First-principles data

Crystal & Space group & Functional & Result \\
\hline
copper(I) antimonide (Cu$_3$Sb) & Fm$\bar{3}$m & DFT-r2SCAN & interband part of Im ε(ω) at a photon energy of 3 eV 14; interband part of Im ε(ω) at a photon energy of 5 eV 6.5 \\
KCrCl$_2$F & P4/mmm & r²SCAN+U & interband part of Im ε(ω) at a photon energy of 3 eV 0.02; interband part of Im ε(ω) at a photon energy of 5 eV 0.39 \\
Ta$_3$Co & Pm$\bar{3}$n & DFT-r2SCAN & interband part of Im ε(ω) at a photon energy of 0.5 eV 84; interband part of Im ε(ω) at a photon energy of 0.75 eV 74; interband part of Im ε(ω) at a photon energy of 1 eV 66; interband part of Im ε(ω) at a photon energy of 1.25 eV 61; interband part of Im ε(ω) at a photon energy of 1.5 eV 52; interband part of Im ε(ω) at a photon energy of 2 eV 41 \\
La$_2$RhGa$_8$ & P4/mmm & DFT-r2SCAN & interband part of Im ε(ω) at a photon energy of 0.5 eV 71; interband part of Im ε(ω) at a photon energy of 0.75 eV 48; interband part of Im ε(ω) at a photon energy of 1 eV 44; interband part of Im ε(ω) at a photon energy of 1.25 eV 41; interband part of Im ε(ω) at a photon energy of 1.5 eV 36; interband part of Im ε(ω) at a photon energy of 2 eV 26 \\
AgAu$_2$Al$_2$ & P$\bar{1}$ & DFT-r2SCAN & interband part of Im ε(ω) at a photon energy of 3 eV 14; interband part of Im ε(ω) at a photon energy of 5 eV 4.2 \\
ScAgGe$_2$ & P4/mmm & DFT-r2SCAN & interband part of Im ε(ω) at a photon energy of 3 eV 12; interband part of Im ε(ω) at a photon energy of 5 eV 6.7 \\
Sc$_2$Ni$_4$Pd$_2$B & P4/mmm & DFT-r2SCAN & interband part of Im ε(ω) at a photon energy of 0.5 eV 23; interband part of Im ε(ω) at a photon energy of 0.75 eV 19; interband part of Im ε(ω) at a photon energy of 1 eV 27; interband part of Im ε(ω) at a photon energy of 1.25 eV 47; interband part of Im ε(ω) at a photon energy of 1.5 eV 44; interband part of Im ε(ω) at a photon energy of 2 eV 29 \\
SrPt2Al & Pnma & DFT-r2SCAN & interband part of Im ε(ω) at a photon energy of 0.5 eV 35; interband part of Im ε(ω) at a photon energy of 0.75 eV 39; interband part of Im ε(ω) at a photon energy of 1 eV 30; interband part of Im ε(ω) at a photon energy of 1.25 eV 32; interband part of Im ε(ω) at a photon energy of 1.5 eV 29; interband part of Im ε(ω) at a photon energy of 2 eV 20 \\